Ba2SrGe12O27 [C2, no. 5] by r²SCAN => electron effective mass m* 0.39 m_0